intermetallic NiRuSn4 (I4/mcm)
functional: DFT (r2SCAN)
unit cell volume (Z = 4): 466.6 Å³
volume per atom: 19.44 Å³

In4P3Bi (I-42m)
functional: PET-OMAD-S (machine-learned potential)
volume of the conventional unit cell: 447.8 Å³
number of formula units Z: 2

strontium manganese uranium sulfide Sr2MnUS5 (Cmc21)
functional: DFT (r2SCAN)
cell volume V (Z = 4): 880.6 Å³

Rb4STe (R-3m)
functional: PET-MAD-S 1.6 (machine-learned potential)
conventional cell volume (hexagonal axes): 807.0 Å³
number of formula units Z: 3
volume per atom: 44.83 Å³